{"compound": "BeCuGaSe3", "space_group": "Cm", "method": "DFT (r2SCAN)", "remark": "doubtful", "hole mass (harmonic mean over directions) [m_e]": 0.876}
{"compound": "Ca2O3Zn", "space_group": "C2/m", "method": "DFT (PBEsol)", "remark": "doubtful", "hole mass (harmonic mean over directions) [m_e]": 1.592}